Crystal & Functional & Remark & Result & experiment \\
\hline
interface between Pd (111) and MgGa$_2$O$_4$ (001) (spinel type) & r2SCAN+rVV10 with HSE06 band edges & - & electron barrier 2.11 eV & - \\
Ag (100) [Fm-3m]/Ag$_3$PO$_4$ (110) [P-43n] interface & r2SCAN+rVV10 with HSE06 band edges & this method failed a lab check: a barrier's change between two metals on one substrate & electron barrier 0.72 eV; hole barrier 1.05 eV & - \\
ZrRuSi contact to O-terminated diamond (001) & r2SCAN with HSE06 band edges & this method failed its lab check & electron barrier 3.59 eV; hole barrier 1.71 eV & - \\
interface between CoAl (110) and LaScO$_3$ (100) (orthorhombic perovskite type) & r2SCAN+rVV10 with HSE06 band edges & - & electron barrier 2.53 eV & - \\
AuIn$_2$ contact to 6H-SiC (0001) & r2SCAN with HSE06 band edges & this method failed its lab check & electron barrier 1.15 eV; hole barrier 1.76 eV & - \\
graphite/ML α-In$_2$Se$_3$ (tetrahedral In down) contact & r2SCAN+rVV10 with HSE06 band edges & this method failed a lab check: a barrier's change between two contacts, against spectra & electron barrier 0.523 eV; hole barrier 1.015 eV & - \\
Os contact to BAs (110) & r2SCAN with HSE06 band edges & this method failed a lab check: a barrier's change between two contacts on one III–V crystal; this method failed a lab check: a barrier's change between two nitrides or other such compounds on Si or Ge & electron barrier 1.22 eV; hole barrier 0.54 eV & - \\
ZrGa contact to Ge (001) & r2SCAN with HSE06 band edges & this method failed its lab check & electron barrier 0.24 eV; hole barrier 0.41 eV & - \\
V3Si on SiGe(001) & r2SCAN with HSE06 band edges & - & electron barrier 0.670 eV; hole barrier 0.364 eV & - \\
P63/mmc Mg(0001) on F-43m SiGe(110) & r2SCAN+rVV10 with HSE06 band edges & this method failed a lab check: a barrier's change between two metals on one substrate & electron barrier 0.623 eV; hole barrier 0.385 eV & - \\
GaTaO$_4$/GaN stack & r2SCAN with hybrid band edges & a learned potential made the glass; this method failed a lab check: barrier for electrons & electron barrier 1.713 eV & - \\
Rh$_2$P contact to AlN (000-1) & r2SCAN with HSE06 band edges & this method failed its lab check & electron barrier 2.13 eV; hole barrier 3.48 eV & - \\
Cu (100) [Fm-3m]/Si$_2$N$_2$O (110) [Cmc2$_1$] interface & r2SCAN+rVV10 with HSE06 band edges & this method failed a lab check: a barrier's change between two metals on one substrate & electron barrier 4.02 eV; hole barrier 2.63 eV & - \\
Ni$_2$Si contact to Si (111), with Te segregation & r2SCAN with HSE06 band edges & this method failed its lab check & electron barrier 0.26 eV; hole barrier 0.86 eV & - \\
Al (100) [Fm-3m]/CaZrO$_3$ (010) [Pnma] interface & r2SCAN+rVV10 with HSE06 band edges & this method failed a lab check: a barrier's change between two metals on one substrate & electron barrier 1.33 eV; hole barrier 4.31 eV & - \\
Cmcm BaPd(010) on F-43m NbRuSb(110), fit 2 & r2SCAN+rVV10 with HSE06 band edges & this method failed a lab check: a barrier's change between two metals on one substrate & electron barrier 0.513 eV; hole barrier 0.480 eV & - \\
RuO$_2$ (110)/ML MoTe$_2$ contact & r2SCAN+rVV10 with HSE06 band edges & this method failed a lab check: a barrier's change between two contacts, against spectra & electron barrier 1.06 eV; hole barrier 0.314 eV & - \\
Gd$_5$Si$_3$ contact to Si (111), with Cl segregation & r2SCAN with HSE06 band edges & this method failed its lab check; 4f levels left out & electron barrier 0.27 eV; hole barrier 0.85 eV & - \\
ZrB$_{12}$ (111) [Fm-3m]/CaGe$_2$O$_5$ (010) [P-1] interface & r2SCAN+rVV10 with HSE06 band edges & this method failed a lab check: a barrier's change between two metals on one substrate & electron barrier 0.82 eV; hole barrier 3.85 eV & - \\
Ba contact to Si (001) & r2SCAN with HSE06 band edges & - & electron barrier 0.0707 eV; hole barrier 1.05 eV & - \\
interface between CuZn (110) and LaScO$_3$ (100) (orthorhombic perovskite type) & r2SCAN+rVV10 with HSE06 band edges & - & electron barrier 2.70 eV & - \\
interface between Ni (111) and Ga$_2$O$_3$ (100) (β-gallia structure) & r2SCAN+rVV10 with HSE06 band edges & - & electron barrier 0.54 eV & Ni on Ga2O3 (β): Schottky barrier for electrons 1.3 eV (Si-doped layer, ideality factor 1.07, J-V) \\
Mo$_2$B (001) [I4/mcm]/ZnIn$_2$Se$_4$ (100) [I-4] interface & r2SCAN+rVV10 with HSE06 band edges & this method failed a lab check: a barrier's change between two metals on one substrate & electron barrier 0.42 eV; hole barrier 1.39 eV & - \\
ScIr$_2$ contact to Ge (111) & r2SCAN with HSE06 band edges & this method failed its lab check & electron barrier 0.51 eV; hole barrier 0.14 eV & - \\